DFT results

P21/c La2SiO5(100) on Fm-3m Ni(110) by r2SCAN+rVV10 (remark: this method missed its lab check) => bulk static dielectric constant of the film material along the film normal 13.4, high-frequency relative permittivity ε∞ of the film's bulk crystal along the interface normal 3.68